{"compound": "La2Rh3Ga", "space_group": "R-3m", "method": "r2SCAN", "magnetic moment [μB/atom]": 0.00}
{"compound": "CuHfSn2S5 (copper hafnium tin sulfide)", "space_group": "Cmc2_1", "method": "r2SCAN", "states at Fermi level with spin-orbit coupling [per eV per atom]": 0.41}
{"compound": "CaMgIn6", "space_group": "P-6m2", "method": "r2SCAN", "unscreened plasma energy of free electrons [eV]": 6.92, "least unscreened plasma energy over polarisations [eV]": 6.78, "lowest plasmon [eV]": 11.33, "plasmonic quality −ε1/ε2 at 633 nm": 2.0, "sunlight absorbed by an opaque piece [%]": 14, "daylight through a 10 nm film [%]": 18}
{"compound": "C34H32N4O8Zn2", "space_group": "P-1", "method": "r²SCAN+rVV10", "elastic constant (C11) [GPa]": 37.4, "elastic constant (C12) [GPa]": 9.7, "elastic constant (C13) [GPa]": 17.5, "elastic constant (C22) [GPa]": 29.8, "elastic constant (C23) [GPa]": 8.2, "elastic constant (C33) [GPa]": 29.0}